Calculated properties

We ran DFT-PBEsol on orthorhombic HfTi3O8 (Amm2, #38) and found that its cell volume is 262.8 Å³, its number of formula units Z is 2 and its volume per atom is 10.95 Å³. When rhombohedral CsInBr3 (R-3, #148) is calculated with DFT-PBEsol, the cell volume (hexagonal axes, 30 atoms) is 1100 Å³ and the volume per atom is 36.66 Å³. We ran DFT-r2SCAN on tetragonal La2PdGa4Al3 (P-4m2, #115) and found that its cell volume is 201.3 Å³, its number of atoms in the cell is 10 and its volume per atom is 20.13 Å³. We ran r2SCAN+D3(BJ) on hexagonal W2N3 (P63/mmc, #194) and found that its cell volume is 111.2 Å³ and its number of atoms in the cell is 10.